compound & space group & case & experiment & functional & C$_{v}$ (r2SCAN, harmonic, T = 298 K) [J/(mol K)] \\
\hline
ScHfInN & P-6m2 & - & - & r2SCAN, harmonic, at constant volume & 86.4 \\
Ti$_{2}$GeO$_{6}$ & I4$_{1}$/amd, #141 & - & - & r2SCAN, harmonic, at constant volume & 161.1 \\
Nd2S3 & Pnma & - & Nd2S3 (phase not stated): heat capacity 29.281 cal/(mol K) (298 K) & r2SCAN, harmonic, at constant volume & 116.0 \\
Ag$_{2}$CdSnSe$_{2}$S$_{2}$ & C2, #5 & - & - & r2SCAN, harmonic, at constant volume & 188.8 \\
BiTeSe4 & P2/m & - & - & r2SCAN+rVV10, harmonic, at constant volume & 145.8 \\
Ca$_{2}$HgZnS$_{4}$ & I$\bar{4}$2m, #121 & element: Zn & - & r2SCAN, harmonic, at constant volume & 184.0 \\
MgRe$_{2}$N$_{4}$ & P6$_{3}$/mmc, #194 & - & - & r2SCAN, harmonic, at constant volume & 114.8 \\
yttrium metaborate (YB3O6) & P$\bar{1}$, #2 & - & - & r2SCAN+rVV10, harmonic, at constant volume & 139 \\